Calculated properties

Sc2InAlN4 [R-3m] was studied in DFT (PBEsol), where its V/N equals 11 A^3/atom.

amorphous HfO₂–La₂O₃–BaO (69.4 mol% HfO₂, 17.6 mol% La₂O₃, 12.9 mol% BaO) was studied in r2SCAN+rVV10 (remark: a learned potential made the glass), where its mass density (ρ) equals 7.927 g cm⁻³, its Young's modulus (Y) equals 112.960 GPa, its average cation coordination number equals 6.575, its average bond length equals 2.318 Å and its formation energy equals -3.719 eV atom⁻¹.

Within r2SCAN with HSE06 band edges, N on C's site in MgB2C2 [Cmce] (site 8e at 0.25 0.43 0.25) is found to have a (0/+) thermodynamic transition level above the valence band edge of 1.84 eV and a (0/+) thermodynamic transition level below the conduction band edge of 0.05 eV.

Within r2SCAN+rVV10, RbLaTeCl2 [Cmcm] is found to have an energy above hull (E_hull) of 80 meV/atom, a cohesion energy of 4.30 eV atom⁻¹, a calculated density of 3.89 g cm⁻³ and a formation energy with SOC of -2.259 eV atom⁻¹.